Compound  Symmetry  Case  Method  Longitudinal modulus used as AMSET input [GPa]
Sr3LuBi3  Pnma  -  strained cells' stresses (r²SCAN+rVV10)  57
CuZnAuSiTe4  I-4  temperature: 300, bands: hse06, carriers: electrons, doping: 19  strained cells' stresses (r²SCAN)  87
chalcopyrite MgSiP2  I-42d  -  strained cells' stresses (r²SCAN)  131